BONH<sub>2</sub> (space group No. 19) by r²SCAN -> volume of the unit cell 122.8 Å³, number of atoms in the cell 20, volume per atom 6.140 Å³
Ir2Al3 (space group I4/mmm) by revTPSS -> cell volume 138.5 Å³, number of atoms in the cell 10
barium ferrate (BaFeO<sub>4</sub>) (space group No. 141) by r2SCAN+U -> unit-cell volume (Z = 4) 419.0 Å³, volume per atom 17.46 Å³
WRh (space group Pmma) by N12 -> conventional cell volume (12 atoms) 174.8 Å³, volume per atom 14.57 Å³
NiTeSe (space group No. 156) by revPBE -> cell volume V 65.86 Å³, number of formula units Z 1, volume per atom 21.95 Å³
ordered PbCdS<sub>0.5</sub>Te<sub>1.5</sub> (space group No. 12) by GGA-PBEsol -> unit cell volume (16 atoms) 446.5 Å³
MgFe<sub>2</sub> (space group No. 194) by GGA-PBEsol -> cell volume V 155.4 Å³, number of atoms in the cell 12, volume per atom 12.95 Å³
rhombohedral titanium trifluoride by r²SCAN -> cell volume V (hexagonal axes) 342.5 Å³, number of atoms in the cell 24, volume per atom 14.27 Å³
Pt<sub>16</sub>ZrBi (space group No. 12) by r²SCAN -> cell volume V (Z = 2) 575.6 Å³
KZnSb (space group No. 194) by r²SCAN -> unit cell volume (Z = 2) 187.1 Å³
ordered PbZr<sub>0.5</sub>Ti<sub>0.5</sub>O<sub>3</sub> (space group No. 107) by r2SCANh -> volume of the unit cell (20 atoms) 269.8 Å³
TaNbMoP3 (space group R3) by GGA-PBE -> cell volume (hexagonal axes, 18 atoms) 278.7 Å³
rock-salt hafnium carbide by r²SCAN -> unit cell volume 99.94 Å³, number of formula units Z 4
TmPdSn (space group No. 189) by GGA-PBE -> unit cell volume 193.3 Å³, number of atoms in the cell 9
PtSe2 (space group R-3m) by HSE06+D3 -> volume of the unit cell (hexagonal axes, 9 atoms) 190.3 Å³
lanthanum scandate (LaScO<sub>3</sub>) (space group No. 167) by r²SCAN -> unit cell volume (hexagonal axes, 30 atoms) 398.7 Å³
RhPdZn4 (space group C2/m) by r²SCAN -> unit cell volume (12 atoms) 164.8 Å³
ordered Cs<sub>0.5</sub>Rb<sub>1.5</sub>Se<sub>3</sub> (space group No. 8) by MACE-MPA-0 (machine-learned potential) (remark: doubtful: it relaxed to a cell whose proportions differ from the given one's by over 8%) -> volume of the conventional unit cell (20 atoms) 748.7 Å³, volume per atom 37.44 Å³
Ta<sub>3</sub>Nb<sub>4</sub> (space group No. 139) by GGA-PBEsol -> unit cell volume (Z = 2) 246.1 Å³, volume per atom 17.58 Å³
Re<sub>3</sub>Te<sub>8</sub>Cl<sub>3</sub> (space group No. 18) by r2SCAN+rVV10 -> conventional cell volume 1670 Å³, number of formula units Z 4
Na<sub>2</sub>LiAgBe<sub>4</sub>Sb<sub>4</sub> (space group No. 12) by r²SCAN (remark: doubtful: this method may have relaxed the cell to another structure than the given one) -> unit cell volume 509.1 Å³, number of formula units Z 2
NiBaO₂ (space group Cmcm) by r2SCAN+rVV10 -> cell volume V (16 atoms) 246.9 Å³
palladium(II) fluorosulfate (PdS<sub>2</sub>O<sub>6</sub>F<sub>2</sub>) (space group No. 147) by r2SCAN+rVV10 -> volume of the unit cell 148.7 Å³, number of formula units Z 1
KAlSi (space group P63/mmc) by PET-OMat-S+D3(BJ) (machine-learned potential) -> unit-cell volume (Z = 2) 164.7 Å³
tetragonal hafnium oxide by PET-OMat-S (machine-learned potential) -> unit cell volume 67.50 Å³, number of atoms in the cell 6, volume per atom 11.25 Å³
Cs<sub>3</sub>NbSe<sub>2</sub>Te<sub>2</sub> (space group No. 42) by HSE -> volume of the conventional unit cell (32 atoms) 1480 Å³
CaYRh2 (space group Cmmm) by PET-OMAD-S (machine-learned potential) -> conventional cell volume 154.4 Å³, number of atoms in the cell 8, volume per atom 19.30 Å³
In<sub>2</sub>NP (space group No. 156) by GGA-PBEsol -> volume of the unit cell (4 atoms) 80.20 Å³
ordered CdSe<sub>0.5</sub>Te<sub>0.5</sub> (space group No. 156) by r2SCAN+D3(BJ) -> unit cell volume 125.7 Å³, number of atoms in the cell 4
SnAgSb (space group No. 129) by PET-OMat-S (machine-learned potential) -> unit-cell volume (Z = 2) 157.8 Å³, volume per atom 26.30 Å³
ordered Sc<sub>0.6</sub>In<sub>0.2</sub>Ga<sub>0.2</sub>N (space group No. 8) by GGA-PBE -> conventional cell volume (20 atoms) 230.6 Å³, volume per atom 11.53 Å³
BaAgZnO3 (space group P21/c) by r²SCAN -> volume of the unit cell 390.5 Å³, number of atoms in the cell 24